DFT results

| compound | symmetry | case | theory | result |
|---|---|---|---|---|
| LuZrN$_{2}$ | R-3m, no. 166 | - | Eliashberg theory (on r2SCAN's linear response, with PBEsol's spin-orbit correction) | Sommerfeld coefficient γ in r2SCAN, with any correction for spin-orbit coupling 3.37 mJ/(mol K²); superconducting temperature by anisotropic Eliashberg theory in r2SCAN, with any correction for spin-orbit coupling 2.8 K; electron-phonon coupling λ 0.50; superconducting temperature by isotropic Eliashberg theory in r2SCAN, with any correction for spin-orbit coupling 2.6 K; spread of the superconducting gap over the Fermi surface in r2SCAN, with any correction for spin-orbit coupling 36 %; London penetration depth without defects in r2SCAN, with any correction for spin-orbit coupling 38 nm |
| NaZr3N4 | Pm-3m | spin-orbit: if heavy | r2SCAN with the coupling to phonons | Sommerfeld coefficient γ in r2SCAN, with any correction for spin-orbit coupling 3.66 mJ/(mol K²) |
| WSi | P4/nmm | - | Eliashberg theory (on r2SCAN's linear response, with PBEsol's spin-orbit correction) | Sommerfeld coefficient γ in r2SCAN, with any correction for spin-orbit coupling 0.88 mJ/(mol K²); superconducting temperature by anisotropic Eliashberg theory in r2SCAN, with any correction for spin-orbit coupling 0.0 K; electron-phonon coupling λ 0.15; superconducting temperature by isotropic Eliashberg theory 0.0 K; product of λ and the phonons' mean square energy in r2SCAN, with any correction for spin-orbit coupling 117 meV²; logarithmic mean energy of the phonons that couple in r2SCAN, with any correction for spin-orbit coupling 22.8 meV |
| MnP-type PdSi | Pnma | spin-orbit: if heavy | r2SCAN with the coupling to phonons | Sommerfeld coefficient γ in r2SCAN, with any correction for spin-orbit coupling 1.60 mJ/(mol K²) |
| Sc$_{4}$NiGe$_{8}$ | Pmm2, no. 25 | - | r2SCAN with the coupling to phonons | Sommerfeld coefficient γ in r2SCAN, with any correction for spin-orbit coupling 11.30 mJ/(mol K²) |
| PbY5Te4 | I4/m | - | Eliashberg theory (on r2SCAN's linear response, with PBEsol's spin-orbit correction) | Sommerfeld coefficient γ in r2SCAN, with any correction for spin-orbit coupling 15.77 mJ/(mol K²); superconducting temperature by anisotropic Eliashberg theory in r2SCAN, with any correction for spin-orbit coupling 0.5 K; electron-phonon coupling λ 0.45; superconducting temperature by isotropic Eliashberg theory 0.5 K; London penetration depth without defects in r2SCAN, with any correction for spin-orbit coupling 59 nm; coherence length without defects in r2SCAN, with any correction for spin-orbit coupling 1323 nm |
| PaPt$_{3}$ | P6$_{3}$/mmc, no. 194 | - | Eliashberg theory (on r2SCAN's linear response, with PBEsol's spin-orbit correction) | Sommerfeld coefficient γ in r2SCAN, with any correction for spin-orbit coupling 5.80 mJ/(mol K²); superconducting temperature by anisotropic Eliashberg theory in r2SCAN, with any correction for spin-orbit coupling 0.0 K; electron-phonon coupling λ 0.32; superconducting temperature by isotropic Eliashberg theory in r2SCAN, with any correction for spin-orbit coupling 0.0 K; product of λ and the phonons' mean square energy in r2SCAN, with any correction for spin-orbit coupling 39 meV²; logarithmic mean energy of the phonons that couple 9.6 meV |
| YMg$_{2}$In$_{3}$ | Cmmm, no. 65 | - | r2SCAN with the coupling to phonons | Sommerfeld coefficient γ in r2SCAN, with any correction for spin-orbit coupling 6.96 mJ/(mol K²) |
| Nb$_{3}$SiC | Cmcm, no. 63 | - | r2SCAN with the coupling to phonons | Sommerfeld coefficient γ in r2SCAN, with any correction for spin-orbit coupling 7.52 mJ/(mol K²) |
| NiZnAl$_{4}$ | P4/mmm, no. 123 | spin-orbit: if heavy | r2SCAN with the coupling to phonons | Sommerfeld coefficient γ in r2SCAN, with any correction for spin-orbit coupling 5.13 mJ/(mol K²) |
| La$_{3}$Pd$_{4}$ | R-3, no. 148 | - | r2SCAN with the coupling to phonons | Sommerfeld coefficient γ in r2SCAN, with any correction for spin-orbit coupling 15.03 mJ/(mol K²) |
| Sc5O6 | C2/m | spin-orbit: if heavy | r2SCAN with the coupling to phonons | Sommerfeld coefficient γ in r2SCAN, with any correction for spin-orbit coupling 9.74 mJ/(mol K²) |
| Ti$_{4}$SiN$_{2}$ | Cmcm, no. 63 | - | r2SCAN with the coupling to phonons | Sommerfeld coefficient γ in r2SCAN, with any correction for spin-orbit coupling 11.55 mJ/(mol K²) |
| AlSi$_{2}$ | I4$_{1}$/amd, no. 141 | spin-orbit: if heavy | r2SCAN with the coupling to phonons | Sommerfeld coefficient γ in r2SCAN, with any correction for spin-orbit coupling 2.56 mJ/(mol K²) |
| ScCoB2 | Cmcm | spin-orbit: if heavy | r2SCAN with the coupling to phonons | Sommerfeld coefficient γ in r2SCAN, with any correction for spin-orbit coupling 5.50 mJ/(mol K²) |